Simulation summary

## Pt2ZnSi2 (C2/m)
MACE-MPA-0 (machine-learned potential) results
bulk modulus: 149 GPa

## monoclinic Mg7Si4O14(OH)2 (#5)
vdW-DF3-opt2 results
bulk modulus: 140 GPa
experiment: Mg1.75SiH0.5O4 (alloy, hydrous wadsleyite, Imma): bulk modulus = 153 GPa (single crystal, 298 K, K0' fixed at 4, X-ray diffraction)

## tetragonal ordered In0.75Ga0.25P (#121)
PET-OMat-S+D3(BJ) (machine-learned potential) results
bulk modulus: 69 GPa

## triclinic NaYP2S6 (#2)
r2SCAN results
bulk modulus: 29 GPa

## Ca5Al5Sn (P-6m2)
r2SCAN results
bulk modulus: 46 GPa

## rhombohedral MgScHfTiO6 (#146)
r2SCAN results
bulk modulus: 179 GPa

## orthorhombic PtIr3Ge2Si2 (#38)
PBEsol results
bulk modulus: 220 GPa

## cubic intermetallic CuAgAuAl (#216)
r2SCAN results
bulk modulus: 140 GPa